DFT results

Task: estimate the DFT (r2SCAN) result for tetragonal Ni₄Ir in I4/m.
Answer: unit cell volume 114.1 Å³ and number of formula units Z 2